{"compound": "monoclinic Ni11O12", "space_group": "C2", "method": "r2SCAN+U", "formation energy from the elements [eV per atom]": -1.1}
{"compound": "Na5PS", "space_group": "P4/mmm", "method": "PBEsol+D3(BJ)", "remark": "doubtful", "hole eff. mass (directional harmonic avg.) [m0]": 0.707}
{"compound": "triclinic Li4Mn3Sb(PO4)4", "space_group": "P1", "method": "r2SCAN+U", "energy above the ground-state hull [meV/atom]": 74, "calculated density [g/cm³]": 3.58, "formation energy per atom including spin-orbit coupling [eV per atom]": -2.382}
{"compound": "monoclinic Y2Pd2Cu3", "space_group": "C2/m", "method": "DFT (r2SCAN)", "DOS(E_F) [per eV per atom]": 0.49}